DFT results

[SevenNet-0 (machine-learned potential)] Ca4H6BrCl in C2/m: volume of the unit cell (24 atoms) = 352.3 Å³
[r2SCAN+rVV10] CdMg2TeSe2 in Cc: volume of the unit cell = 692.4 Å³, number of atoms in the cell = 24